At the r2SCAN with HSE06 band edges level, the point defect Mg_Ga in stannite CuZn2GaS4 (growth conditions giving the lowest defect formation energy) shows a formation energy (E_F = E_g/2) of 0.11 eV. At the r2SCAN with HSE06 band edges level, the point defect N_O in Y4Ti3GeO14 (R-3m, rhombohedral) (18h site at (0.14, 0.86, 0.69), under the most favorable growth conditions for the defect) shows a formation energy (E_F = E_g/2) of 2.65 eV. According to r2SCAN+rVV10 with HSE06 band edges, Zn on Cd's site in Cd7ZnTe8 (F-43m) (site 4a at 0 0 0, in the growth that favours it most) has a formation energy (E_F = E_g/2) of -0.02 eV. At the r2SCAN with HSE06 band edges level, the point defect Mg_Na in NaBaP3O9 (P2_12_12_1, orthorhombic) (growth conditions giving the lowest defect formation energy) (remark: further charges may be stable) shows a formation energy (E_F = E_g/2) of 0.47 eV. At the r2SCAN with HSE06 band edges level, the point defect Al_Zn in Ca2CuZn2P3 (P6_3/mmc, hexagonal) (growth conditions giving the lowest defect formation energy) shows a formation energy (E_F = E_g/2) of 0.58 eV. At the r2SCAN with HSE06 band edges level, the point defect N_O in Y4Zr3O12 (P-1, triclinic) (2i, frac. coords. 0.17 0.43 0.57, growth conditions minimizing the defect's E_form) shows a formation energy (E_F = E_g/2) of 1.41 eV. At the r2SCAN+rVV10 with HSE06 band edges level, the point defect Mg_Y in YSbSe3 (P2_1/m, monoclinic) (growth conditions giving the lowest defect formation energy) shows a formation energy (E_F = E_g/2) of 0.00 eV. According to r2SCAN+rVV10 with HSE06 band edges, Si on As's site in RbGe3As3 (Pnma) (site 4c at 0.04 0.25 0.87, in the growth that favours it most) has a formation energy (E_F = E_g/2) of 0.76 eV.